tetragonal Au5Li4 (I4/mmm) was studied in r2SCAN, where its interband ε2 at 0.5 eV equals 41, its interband ε2 at 0.75 eV equals 97, its interband ε2 at 1 eV equals 39, its interband ε2 at 1.25 eV equals 28, its interband ε2 at 1.5 eV equals 25 and its interband ε2 at 2 eV equals 13.
Within r2SCAN, orthorhombic TiAlScO5 (Amm2) (remark: without LO-TO splitting) is found to have a top zone-centre optical mode of 797 cm^-1.
A Zr–Si defect pair (Zr_Sc–Si_Sc) in cubic scandium oxide was studied in HSE06, where its pair binding energy (> 0 is attractive) for (Si_Sc–Zr_Sc) (q = +2) from Si_Sc (q = +1) + Zr_Sc (q = +1) equals -0.20 eV, its pair binding energy (> 0 is attractive) for (Si_Sc–Zr_Sc) (q = +1) from Si_Sc (q = +1) + Zr_Sc (q = 0) equals 0.28 eV, its pair binding energy (> 0 is attractive) for (Si_Sc–Zr_Sc) (q = 0) from Si_Sc (q = -1) + Zr_Sc (q = +1) equals 0.44 eV, its pair binding energy (> 0 is attractive) for (Si_Sc–Zr_Sc) (q = -1) from Si_Sc (q = -1) + Zr_Sc (q = 0) equals 0.34 eV and its pair binding energy (> 0 is attractive) for (Si_Sc–Zr_Sc) (q = -2) from Si_Sc (q = -1) + Zr_Sc (q = -1) equals 0.10 eV.
P on Si's site in BaGa2Si2O8 (C2/c) (site 8f at 0.08 0.36 0.52, in the growth that favours it most) was studied in r2SCAN with HSE06 band edges, where its defect formation energy at mid-gap equals -0.57 eV.
A neutral O vacancy in GdTiO3 (Pnma) (site 8d at 0.19 0.56 0.69, O-rich) was studied in r2SCAN+U, where its net magnetic moment change Δμ equals 0.0 μ_B.
YIn2CrS6 (R3) was studied in r2SCAN, where its elastic stiffness C11 equals 134 GPa, its elastic stiffness C12 equals 67.8 GPa, its elastic stiffness C13 equals 58.5 GPa, its elastic stiffness C33 equals 120 GPa, its elastic stiffness C44 equals 36.4 GPa and its elastic stiffness C14 equals -2.5 GPa.
tetragonal Zn4Au8Ba (I4/mmm) was studied in r2SCAN (remark: elastically unstable), where its elastic stiffness C11 equals 150 GPa, its elastic stiffness C12 equals 93.0 GPa, its elastic stiffness C13 equals 75.9 GPa, its elastic stiffness C33 equals 156 GPa, its elastic stiffness C44 equals -2.2 GPa and its elastic stiffness C66 equals 19.3 GPa.
Within r2SCAN+rVV10, R-3m PdCoO2(0001) on Pca21 ZrO2(210) is found to have a shortest interatomic distance across the interface of 1.93 Å and an interface dipole of 0.39 eV.
tetragonal ordered Ga0.5Al0.5Sb (I-42d) (at T = 600 K) was studied in r2SCAN+rVV10, where its Λ_median of heat-carrying phonons equals 560 nm, its median speed of heat-carrying phonons equals 2.4 km/s and its τ_median of heat-conducting phonons equals 200 ps.
Ca2NiGa (R3m) was studied in r2SCAN+rVV10, where its ⟨q_Bader⟩(Ca) equals 1.08 e, its ⟨q_Bader⟩(Ni) equals -1.28 e and its ⟨q_Bader⟩(Ga) equals -0.88 e.
Within the study of a defect (r2SCAN, along one configuration coordinate), Cr on Cu's site in Cu6Zn3Sn3Se4S8 (Cm) is found to have a defect luminescence FWHM at 300 K of 0.17 eV.
orthorhombic Ti2Mg2SrO7 (Imm2) was studied in r2SCAN shifted to the HSE06 gap, where its absorption threshold for vertical transitions at α = 1 μm⁻¹ equals 4.65 eV, its theoretical absorption onset relative to the band gap equals 0.88 eV, its absorption threshold for vertical transitions at α = 10 μm⁻¹ equals 4.81 eV, its α_dir(589 nm) equals 0.00 per μm and its ideal solar cell efficiency η (thickness L = 0.5 μm, direct absorption) equals 0.0 %.
Within r2SCAN+rVV10, cubic Si (100) with a scheelite-type CaZnF4 (001) overlayer is found to have a work of separation of 1.22 J m-2, a shortest interatomic distance across the interface of 1.67 Å and an interface dipole of -0.744 eV.
Within r2SCAN, Hf incorporated on the Al sublattice in zinc-blende aluminum antimonide (1 out of 27) is found to have a total spin magnetic moment of the cell of 1 μ_B and a largest local magnetic moment (spin contribution) of 0.463 μ_B.
monoclinic PdCo3Te8 (P2/m) was studied in r2SCAN+rVV10, where its mass density equals 7.83 g/cm^3, its ΔE vs. competing phases equals 35 meV/atom, its energy of cohesion equals 3.45 eV/atom and its Fermi-level density of states equals 0.54 per eV per atom.
Within r2SCAN + SOC, hole-type charge carriers in cubic GaRhRuTi (F-43m) (remark: The undoped crystal's own electrons and holes change the coefficient by 10 μV/K or more up to 10²⁰ per cm³ at 300 K, up to 10²⁰ at 600 K and up to 10²⁰ at 900 K, and the second set's often at heavier doping and lower temperature too. Those values, of which some even have their sign reversed, hang on the overlap, and on giving electrons and holes the same relaxation time. HSE06 gives these bands a gap of 0.09 eV) is found to have a thermopower S with 1e+18 carriers/cm³ at 300 K of -39 uV/K, a thermopower S with 1e+19 carriers/cm³ at 300 K of -36 uV/K, a thermopower S with 1e+20 carriers/cm³ at 300 K of -8 uV/K and a thermopower S with 1e+21 carriers/cm³ at 300 K of 20 uV/K.
Within HSE06, orthorhombic Al4Ga2P3Sb3 (Pmm2) is found to have a formation energy per atom of -0.38 eV/atom.
orthorhombic IrWP (Pnma) was studied in r2SCAN, where its principal EFG component Vzz at the W site equals -28.7 ×10²¹ V/m², its electric field gradient asymmetry η at the tungsten nucleus equals 0.39, its principal EFG component Vzz at the P site equals 5.86 ×10²¹ V/m² and its electric field gradient asymmetry η at the phosphorus nucleus equals 0.82.
Within r2SCAN, trigonal AuMgLi4 (P3m1) is found to have a volume of 17.3 Å³/atom.
Within r2SCAN with HSE06 band edges, Ni on Ga's site in rhombohedral LaGaO3 (R-3c) (in the growth that favours it most) (remark: further charges may be stable) is found to have a defect formation energy at mid-gap of -0.26 eV.
Within BEEF-vdW, rhombohedral InB4N2As3 (R3m) (in the InB4N2P3 lattice) is found to have an electronic density of states near the Fermi level (within about 0.2 eV) of 0.130 states/eV per atom.
Hole-type charge carriers in c-boron arsenide was studied in r2SCAN + SOC, where its maximum PF/τ at 300 K equals 8.7 ×10¹⁰ W/(m K² s), its maximum PF/τ at 600 K equals 31 ×10¹⁰ W/(m K² s) and its maximum PF/τ at 900 K equals 60 ×10¹⁰ W/(m K² s).
A (10-10)-oriented surface of trigonal Ag2IrY3 (P-3m1) (8.6-Å-thick slab) was studied in r2SCAN, where its work function equals 3.32 eV.
Within r2SCAN+rVV10, amorphous 87Al2O3–13La2O3 (mol%) (remark: a learned potential made the glass) is found to have a cv (harmonic, 100 K) of 0.205 J g⁻¹ K⁻¹, a cv (harmonic, 150 K) of 0.342 J g⁻¹ K⁻¹, a cv (harmonic, 200 K) of 0.461 J g⁻¹ K⁻¹, a cv (harmonic, 250 K) of 0.559 J g⁻¹ K⁻¹, a cv (harmonic, 300 K) of 0.635 J g⁻¹ K⁻¹ and a cv (harmonic, 400 K) of 0.740 J g⁻¹ K⁻¹.
hexagonal WSi2 (P6222) was studied in r2SCAN, where its formation energy per atom equals -0.24 eV/atom. When WSi2 (tetragonal, I4/mmm) is measured, the formation enthalpy is -92.9 kJ/mol.
Mn2ZrWO8 (Cmmm) was studied in r2SCAN+U, where its me* equals 1.30 m0.
Within r2SCAN, LiPVO4F (P-1) is found to have a largest local magnetic moment (spin contribution) of 1.659 μ_B.
Within HSE06, SrV4O9 (P4/n) is found to have a κ-weighted median phonon MFP (HSE06, BTE, 300 K) of 49.2 nm and a 4-phonon scattering normalised by total scattering for heat-transporting modes at 300 K (phonon Boltzmann equation, HSE06 hybrid DFT) of 6.2 %.
triclinic C14H10O4N2 (P-1) was studied in r2SCAN+rVV10, where its theoretical smallest valence-to-conduction band separation at the same k-point equals 1.83 eV.
A neutral S vacancy in 1T-PtS2 (P-3m1) (S-rich) was studied in r2SCAN+rVV10, where its formation energy equals 2.08 eV.
Within LDA, tetragonal zinc germanium nitride (ZnGeN2) (I-42d) is found to have a lowest Γ-point phonon frequency excluding acoustic modes (imaginary reported as negative) of 174.8 cm^-1.
Within r2SCAN+rVV10, F-43m ZnS(110) on Pnma LaFeO3(100) is found to have a work of separation of 1.23 J m-2, a shortest interatomic distance across the interface of 2.00 Å and an interface dipole of 1.34 eV.